{"formula": "CaLa2PtO6", "sg": "P2_1/c", "xc": "r2SCAN+rVV10", "formation energy [eV per atom]": -2.83}